NiZn2Al6 [P-62m] by PBEsol -> lowest optical phonon at the zone centre (negative if imaginary) 86.04 cm⁻¹
Fe$_6$SiGe$_2$ [P$\bar{6}$2m, no. 189] by r2SCAN -> lowest optical phonon at the zone centre (negative if imaginary) 72.70 cm⁻¹
BaNi2P2 [I4/mmm] by CHGNet 0.3.0 (machine-learned potential) -> lowest optical phonon at the zone centre (negative if imaginary) 71.24 cm⁻¹
AuGeBi [P3m1, no. 156] by r2SCAN -> lowest optical phonon at the zone centre (negative if imaginary) 68.67 cm⁻¹
CdHg2SeTe2 [P3m1] by LDA -> lowest optical phonon at the zone centre (negative if imaginary) 21.29 cm⁻¹
BeMg$_2$S$_3$ [Cc, no. 9] by PBEsol -> lowest optical phonon at the zone centre (negative if imaginary) 92.06 cm⁻¹
Al$_2$In$_2$As$_3$Sb [Pmm2, no. 25] by PBEsol -> lowest optical phonon at the zone centre (negative if imaginary) 42.56 cm⁻¹, mean lattice thermal conductivity at 300 K 13.10 W/(m K), mean lattice thermal conductivity at 300 K with a single isotope of each element 13.14 W/(m K)
anti-CdI2-type Ti$_2$O [P$\bar{3}$m1, no. 164], +1.5% shear strain between [11-20] and [1-100] by BEEF-vdW -> lowest optical phonon at the zone centre (negative if imaginary) 154.8 cm⁻¹
Zn$_2$SeCl$_2$ [P$\bar{3}$m1, no. 164], on the lattice of Zn2SCl2 by PBEsol+D3 -> lowest optical phonon at the zone centre (negative if imaginary) 86.83 cm⁻¹
Ba2SrCaS4 [P2/m] by r2SCAN -> lowest optical phonon at the zone centre (negative if imaginary) 69.83 cm⁻¹
Ni$_3$Zn$_2$Si [R$\bar{3}$m, no. 166] by PBEsol -> lowest optical phonon at the zone centre (negative if imaginary) 19.23 cm⁻¹
MgCaGe$_3$ [Pmn2$_1$, no. 31] by PET-MAD-S 1.6 (machine-learned potential) -> lowest optical phonon at the zone centre (negative if imaginary) 21.52 cm⁻¹